DFT results

Q: What does PBE+D3(BJ) give for Bi2S3 (space group C2/m)?
A: The conventional cell volume (Z = 4) is 520.6 Å³.